DFT results

Formula; Space group; Case; Theory; Mean isomer shift δ with respect to metallic ruthenium [mm/s]
orthorhombic O8 Ru3 Ti1; Immm, #71; Mössbauer signal from 99Ru nuclei; r²SCAN; -0.26
orthorhombic Ir1 Ru2 V1; Amm2, #38; Mössbauer signal from 99Ru nuclei; r²SCAN; 0.01